Li2AlInSe4 (space group I-4) was studied in PET-OMAD-S (machine-learned potential), where its cell volume V (16 atoms) equals 389.1 Å³.
Within MEAM (force field), Co5Cu (space group P-62m) is found to have a unit cell volume (Z = 1) of 67.74 Å³ and a volume per atom of 11.29 Å³.
Within DFT-r2SCAN, Sr3Au2Sn2Pb2 (space group Cm) is found to have a unit cell volume (Z = 2) of 535.5 Å³.
Within DFT-r2SCAN, FeNiSi (space group Pnma) is found to have a unit cell volume (Z = 4) of 136.6 Å³.
PbF4 (lead tetrafluoride) (space group C2/c) was studied in HSE06+D3 (remark: doubtful: two programs disagree under rVV10), where its volume of the conventional unit cell equals 246.3 Å³ and its number of formula units Z equals 4.
Within DFT-PBEsol, RbKSn2O3 (space group R-3m) is found to have a volume of the unit cell (hexagonal axes, 21 atoms) of 462.2 Å³.
Within DFT-r2SCAN, Ca3NiN (space group Cmcm) is found to have a unit cell volume of 420.0 Å³ and a number of atoms in the cell of 20.
Within BEEF-vdW, Sn4Se3S (space group Cm) is found to have a conventional cell volume of 576.5 Å³ and a number of formula units Z of 2.
Zn3Ga4Al3Ge3N13 (space group P63) was studied in DFT-r2SCAN, where its cell volume V (Z = 2) equals 581.4 Å³.
Y4V3SiO16 (space group Cm) was studied in r2SCAN+U, where its unit cell volume equals 630.7 Å³ and its number of formula units Z equals 2.
CuBC4N4 (copper(I) tetracyanoborate) (space group P-43m) was studied in DFT-PBEsol, where its cell volume V equals 155.6 Å³ and its number of formula units Z equals 1.
Within DFT-HSE06, Rb2Al6Ge2Sb3As (space group Pm) is found to have a unit cell volume (14 atoms) of 402.5 Å³.
Within r2SCAN+rVV10, RhB (rhodium monoboride) (space group P-6m2) is found to have a volume of the conventional unit cell of 20.62 Å³, a number of formula units Z of 1 and a volume per atom of 10.31 Å³.
Na3Hg (space group Fm-3m) was studied in DFT (LDA), where its unit cell volume (16 atoms) equals 387.3 Å³.
Within DFT-r2SCAN, SrAu2Zn6 (space group P4/mmm) is found to have a unit cell volume (Z = 1) of 162.3 Å³.
Within PET-OMat-S (machine-learned potential), Nb3Ni2 (space group I4/mmm) is found to have a conventional cell volume of 151.9 Å³ and a number of formula units Z of 2.